First-principles data

Mo3N4 (space group P6_3mc, no. 186) by r2SCAN → volume of the unit cell (14 atoms) 152.5 Å³
LiCr3N4 (space group P6_3/mmc, no. 194) by r2SCAN → volume of the unit cell (16 atoms) 127.7 Å³, volume per atom 7.980 Å³
Rb2Cu3CoF12 (space group P-1, no. 2) by r2SCAN+U → volume of the unit cell (18 atoms) 261.4 Å³
NbWSe3Te (space group P3m1) by LDA → volume of the unit cell (Z = 1) 127.5 Å³
ordered ScBr0.5Cl2.5 (space group P1, no. 1) by rVV10 → volume of the unit cell 212.3 Å³, number of atoms in the cell 8
Cr2Rh9Cu (space group P4/mmm, no. 123) by r2SCAN → volume of the unit cell (Z = 1) 161.4 Å³, volume per atom 13.45 Å³
MgNb2Ni9 (space group P4/mmm, no. 123) by r2SCAN → volume of the unit cell 143.0 Å³, number of formula units Z 1, volume per atom 11.92 Å³
CaAg2GeS4 (space group I222, no. 23) by PBEsol → volume of the unit cell (16 atoms) 335.3 Å³
InGa4AlP6 (space group P3m1, no. 156) by PET-MAD-S 1.6 (machine-learned potential) → volume of the unit cell 254.2 Å³, number of formula units Z 1
KCa2NpO6 (space group R3) by r2SCAN → volume of the unit cell (hexagonal axes) 475.2 Å³, number of atoms in the cell 30, volume per atom 15.84 Å³
BaSrZr2O6 (space group P4/mmm) by rigid-ion Morse (force field) → volume of the unit cell (10 atoms) 145.8 Å³
LiNbRhTl (space group F-43m) by r2SCAN → volume of the unit cell (Z = 4) 257.0 Å³